Calculated properties

Nb4W2SiGe3 in Amm2 | vdW-DF3-opt1 | volume of the conventional unit cell 315.8 Å³ | number of formula units Z 2
cubic Cu3N | PBEsol | unit cell volume (Z = 1) 53.39 Å³
WRh3 in P6_3/mmc | BEEF-vdW | cell volume (Z = 2) 116.1 Å³
IrRhCu6 in P-6m2 | r²SCAN | cell volume V (8 atoms) 97.57 Å³
KLa2NbO6 in P2_1/c | r²SCAN | cell volume V (Z = 2) 309.8 Å³
AgAl in P-6m2 | PBEsol | unit cell volume (Z = 1) 32.67 Å³
Lu3NbO7 in Pnma | MACE-MPA-0+D3(BJ) (machine-learned potential) | volume of the unit cell (44 atoms) 557.8 Å³
Ag2AlH5 in P4/mmm | PBEsol | cell volume 82.09 Å³ | number of atoms in the cell 8
high-temperature hexagonal BaAl2O4 | rigid-ion Morse (force field) | volume of the unit cell 206.7 Å³ | number of atoms in the cell 14
Ge2AlTaO6 in P4/mmm | rSCAN | cell volume 114.3 Å³ | number of formula units Z 1
Bi2WTe5 in P3 | r²SCAN+rVV10 | unit-cell volume (Z = 9) 2326 Å³
MnFePtNi9 in Amm2 | PBEsol | unit cell volume 265.4 Å³ | number of atoms in the cell 24
FeCoAl4O8 in F-43m | MACE-MPA-0 (machine-learned potential) (remark: not the ground state) | unit cell volume (56 atoms) 555.7 Å³
BaRh2Cd in R-3m | HSE06 | unit cell volume (hexagonal axes, Z = 3) 304.9 Å³
In2GaAlO6 in P-6m2 | r²SCAN | volume of the unit cell 111.9 Å³ | number of formula units Z 1 | volume per atom 11.19 Å³
MnRhIrSi in F-43m | PBEsol | volume of the conventional unit cell (16 atoms) 209.2 Å³